α-gallium orthophosphate by r2SCAN+rVV10 → K0 45 GPa